We ran revPBE on orthorhombic Co3Ir (Pmm2) and found that its magnetic moment per formula unit is 5.16 μB.
We ran r²SCAN+rVV10 on orthorhombic ZrSnSiO6 (Pna21) and found that its net magnetic moment is 0.00 μB/formula unit.
We ran r²SCAN+rVV10 on orthorhombic Ca2GeS4 (Pnma) and found that its total spin moment per formula unit is 0.00 μB.
We ran r²SCAN+U on orthorhombic MnP2O7 (Cmcm) and found that its total spin moment is 0.00 μB per formula unit.
When monoclinic Na2CdO2 (Cc) is calculated with DFT-r2SCAN, the magnetic moment per formula unit is 0.00 μB.
When trigonal Pd2Te4Se3 (P31m) is calculated with DFT (LDA), the net magnetic moment is 0.00 μB/formula unit.
We ran r²SCAN-L on monoclinic FePSe4 (C2/m) (remark: another spin order may be lower) and found that its total moment μ_tot is 1.00 μB per formula unit.
We ran SCAN on tetragonal NdRh2As2 (P4/nmm) (remark: other calculations of this phase find no net moment) and found that its magnetic moment is 3.44 μB per formula unit.
When rhombohedral Ag3SbTe3 (R-3) is calculated with r²SCAN+rVV10, the net magnetic moment is 0.00 μB per formula unit.
We ran r²SCAN+U on rhombohedral Li2MnVF6 (R3) and found that its total moment μ_tot is 0.00 μB per formula unit.
We ran DFT-r2SCAN on orthorhombic Ba3Si4C2 (Ibam) and found that its total spin moment is 0.00 μB per formula unit.
When rhombohedral Co4NiAl3 (R3m) is calculated with DFT-PBEsol (remark: another spin order may be lower), the magnetic moment is 4.67 μB per formula unit.